Calculated properties

At the HSEsol level, Ba3O12Sc2SrTa2 in Pn-3m, No. 224 shows a formation energy of -3.4 eV/atom.